Simulation summary

Crystal  Symmetry  Functional  Result
MnAuSi2  P4/mmm  r2SCAN  volume of the conventional unit cell 1061 Å³; number of formula units Z 20
antifluorite Mg2Ge  Fm-3m  WC  volume of the conventional unit cell (12 atoms) 261.1 Å³; volume per atom 21.76 Å³